Computed values

formula	space group	system	theory	remark	result
Ge4STe3	R-3m, rhombohedral	-	PBEsol	-	lowest zone-center optical phonon frequency (negative if imaginary) -101.6 1/cm
PbZn4Te5	Imm2	-	PBEsol	-	lowest zone-center optical phonon frequency (negative if imaginary) 16.77 1/cm; average ε∞ 9.919; mean long-wavelength refractive index 3.149
WCd2MgO6	R3, rhombohedral	fixed MgZn2WO6 cell	PET-OMat-S (machine-learned potential)	-	lowest zone-center optical phonon frequency (negative if imaginary) 39.75 1/cm
LaLuScCu3	I4/mmm	-	r2SCAN	-	lowest zone-center optical phonon frequency (negative if imaginary) 28.79 1/cm
Ir2MnV	P4/mmm, tetragonal	-	MACE-MPA-0 (machine-learned potential)	-	lowest zone-center optical phonon frequency (negative if imaginary) 88.87 1/cm
AlInMgO4	R3m, rhombohedral	-	PBEsol	-	lowest zone-center optical phonon frequency (negative if imaginary) 117.4 1/cm; average ε∞ 3.642; orientation-averaged phonon thermal conductivity at 300 K 24.12 W/(m K); κL perpendicular to c at 300 K 27.64 W/(m K); lattice contribution to the c-axis thermal conductivity at 300 K 17.09 W/(m K); lattice thermal conductivity (κxx + κyy + κzz)/3 at 300 K with one isotope per element 24.28 W/(m K)
BiAg4K2As	Pmm2, orthorhombic	-	PET-MAD-S 1.6 (machine-learned potential)	-	lowest zone-center optical phonon frequency (negative if imaginary) 40.43 1/cm
2H delafossite silver aluminium oxide	-	uniaxial strain ε = +1% along [0001]	PBEsol+D3(BJ)	-	lowest zone-center optical phonon frequency (negative if imaginary) 52.43 1/cm; average ε∞ 6.096; mean long-wavelength refractive index 2.469; birefringence (ne − no) -0.164
OsCrTa2	P4/mmm, tetragonal	-	HSE06	-	lowest zone-center optical phonon frequency (negative if imaginary) 107.3 1/cm
Zr2IrNi3	R-3m	-	r2SCAN	-	lowest zone-center optical phonon frequency (negative if imaginary) 57.13 1/cm
GaRe5	Cmmm, orthorhombic	(100) plane strained biaxially by -1.5%	r2SCAN	-	lowest zone-center optical phonon frequency (negative if imaginary) 80.44 1/cm
Sn2CuBa	R-3m, rhombohedral	-	HSE06	-	lowest zone-center optical phonon frequency (negative if imaginary) 71.65 1/cm
SnMg4Se2Te3	R3m, rhombohedral	(0001) plane strained biaxially by +2%	PET-OMat-S (machine-learned potential)	-	lowest zone-center optical phonon frequency (negative if imaginary) 41.87 1/cm
MoSi2-type AlCr2	-	(110) plane strained biaxially by -1.6%	PBEsol	-	lowest zone-center optical phonon frequency (negative if imaginary) 231.4 1/cm
gamma-CuTi	-	(100) plane strained biaxially by +1.2%	r2SCAN	-	lowest zone-center optical phonon frequency (negative if imaginary) 177.3 1/cm
Pd2PtFe3	Cmmm, orthorhombic	-	PBEsol	-	lowest zone-center optical phonon frequency (negative if imaginary) 105.3 1/cm
MgZnS2	P3m1	+1% uniaxial strain along [1-100]	r2SCAN	-	lowest zone-center optical phonon frequency (negative if imaginary) 79.48 1/cm; orientation-averaged phonon thermal conductivity at 300 K 16.75 W/(m K); κL perpendicular to c at 300 K 18.06 W/(m K); lattice contribution to the c-axis thermal conductivity at 300 K 14.15 W/(m K); lattice thermal conductivity (κxx + κyy + κzz)/3 at 300 K with one isotope per element 17.50 W/(m K)
ZnPtTiMg	F-43m, cubic	-	HSE12s	-	lowest zone-center optical phonon frequency (negative if imaginary) 98.46 1/cm
W5Ta3	Cmmm, orthorhombic	-	PBEsol	-	lowest zone-center optical phonon frequency (negative if imaginary) 143.2 1/cm; dimensionless electron–phonon coupling λel-ph 0.192; mean free path of electrons at 300 K 23.18 nm
In4Sb3P	Cm	+2% uniaxial strain along [001]	r2SCAN	doubtful: differences from other cells or methods may come from unequal k-meshes, smearings or other settings	lowest zone-center optical phonon frequency (negative if imaginary) 30.65 1/cm
ZnIrLa	P-6m2, hexagonal	+2.4% strain along the [1-100] axis, no transverse cell relaxation	PBEsol	-	lowest zone-center optical phonon frequency (negative if imaginary) 69.40 1/cm
Sr2SSe	R-3m, rhombohedral	-	PBEsol	-	lowest zone-center optical phonon frequency (negative if imaginary) 103.1 1/cm; orientation-averaged phonon thermal conductivity at 300 K 7.108 W/(m K); κL perpendicular to c at 300 K 7.033 W/(m K); lattice contribution to the c-axis thermal conductivity at 300 K 7.257 W/(m K); lattice thermal conductivity (κxx + κyy + κzz)/3 at 300 K with one isotope per element 7.258 W/(m K)
cadmium hafnate	R-3, rhombohedral	fixed CaHfO3 cell	PBEsol	-	lowest zone-center optical phonon frequency (negative if imaginary) 96.53 1/cm; average ε∞ 4.772; mean long-wavelength refractive index 2.184; birefringence (ne − no) -0.068
CdK2SiTe4	I-42m, tetragonal	-	PBEsol	-	lowest zone-center optical phonon frequency (negative if imaginary) 40.08 1/cm
ScTiAl4	F-43m	on the lattice of ScHfAl4	HSE06	-	lowest zone-center optical phonon frequency (negative if imaginary) 136.9 1/cm
ScBa2O3	Immm, orthorhombic	-	HISS	-	lowest zone-center optical phonon frequency (negative if imaginary) 86.38 1/cm
Ni2Ca2O5	P4/mmm, tetragonal	-	MACE-MPA-0 (machine-learned potential)	-	lowest zone-center optical phonon frequency (negative if imaginary) -76.03 1/cm
La2MgGeO6	R-3, rhombohedral	P = 20 GPa	HSE06	-	lowest zone-center optical phonon frequency (negative if imaginary) 45.39 1/cm
ZnHgCdSe3	P3m1, trigonal	-	Stillinger-Weber (force field)	-	lowest zone-center optical phonon frequency (negative if imaginary) 49.83 1/cm
SrNiSi	P4/nmm	+1% biaxial strain in the (001) plane, other dimensions held	r2SCAN	-	lowest zone-center optical phonon frequency (negative if imaginary) 80.61 1/cm
BeBa3N2O	P4/mmm, tetragonal	-	r2SCAN	-	lowest zone-center optical phonon frequency (negative if imaginary) 36.12 1/cm
Zr3HfO	Pm-3m, cubic	-	BEEF-vdW	-	lowest zone-center optical phonon frequency (negative if imaginary) 134.9 1/cm